Simulation summary

tetragonal Sr2ZrTiO6 (P4/mbm) by DFT (PBEsol) -> volume of the conventional unit cell 254.1 Å³, number of formula units Z 2, volume per atom 12.71 Å³
monoclinic SrNp4O12 (C2/m) by r2SCAN meta-GGA -> volume of the conventional unit cell (Z = 2) 586.5 Å³, volume per atom 17.25 Å³
monoclinic In2GaN3 (Pm) by SevenNet-0 (machine-learned potential) -> volume of the conventional unit cell 175.5 Å³, number of formula units Z 2
orthorhombic CoNiCu2 (Pmm2) by r2SCAN meta-GGA -> volume of the conventional unit cell (Z = 2) 88.41 Å³, volume per atom 11.05 Å³
Ta2TiVO8 (Cm) by DFT-LDA -> volume of the conventional unit cell (24 atoms) 295.9 Å³
cubic RuSi2 (Fm-3m) by DFT-LDA -> volume of the conventional unit cell 175.1 Å³, number of formula units Z 4
L12 Pd3Pb by RPBE -> volume of the conventional unit cell 71.60 Å³, number of atoms in the cell 4
Au2GeP2 (I41md) by r2SCAN meta-GGA -> volume of the conventional unit cell (Z = 4) 431.0 Å³
CsBaSiTe3 (C2/m) by r2SCAN meta-GGA -> volume of the conventional unit cell 1107 Å³, number of formula units Z 4
orthorhombic TaTi2Mo9 (Immm) by PET-OMat-S (machine-learned potential) -> volume of the conventional unit cell (Z = 2) 381.7 Å³
MgPd3Au2 (P-3m1) by HSE06 hybrid DFT -> volume of the conventional unit cell (6 atoms) 96.61 Å³
monoclinic Y6GeSe5 (C2/m) by r2SCAN meta-GGA -> volume of the conventional unit cell 582.7 Å³, number of formula units Z 2
rock-salt thallium chloride (Fm-3m) by DFT (PBE) -> volume of the conventional unit cell 278.1 Å³, number of atoms in the cell 8
orthorhombic Ti3Al5 (Pmmm) by DFT (PBEsol) -> volume of the conventional unit cell 125.4 Å³, number of atoms in the cell 8
monoclinic YAu4Zn (C2/m) by r2SCAN meta-GGA -> volume of the conventional unit cell (24 atoms) 469.7 Å³
rhombohedral Mg2Ge2N3Cl3 (R3) by r2SCAN meta-GGA -> volume of the conventional unit cell (hexagonal axes, Z = 3) 454.5 Å³, volume per atom 15.15 Å³
tetragonal Ga6AlN7 (I-4m2) by PET-OMat-S (machine-learned potential) -> volume of the conventional unit cell (Z = 2) 324.6 Å³
LaOs3Si2 (P6/mmm) by r2SCAN meta-GGA -> volume of the conventional unit cell 101.6 Å³, number of formula units Z 1, volume per atom 16.93 Å³
MgPtGa3 (I4mm) by r2SCAN meta-GGA -> volume of the conventional unit cell (10 atoms) 176.6 Å³, volume per atom 17.66 Å³
orthorhombic CaBi2O4 (Fdd2) by r2SCAN meta-GGA -> volume of the conventional unit cell 926.2 Å³, number of formula units Z 8, volume per atom 16.54 Å³
orthorhombic NaInSn2 (P212121) by r2SCAN meta-GGA -> volume of the conventional unit cell (Z = 4) 480.0 Å³
hexagonal Zr3Fe4Sb2 (P-62m) by PET-OMAD-S (machine-learned potential) -> volume of the conventional unit cell 147.6 Å³, number of atoms in the cell 9
Zr6MnTe2 (P-62m) by r2SCAN meta-GGA -> volume of the conventional unit cell (Z = 1) 194.6 Å³
Hf3TaN4 (P4/mmm) by HSE06 hybrid DFT -> volume of the conventional unit cell 90.28 Å³, number of atoms in the cell 8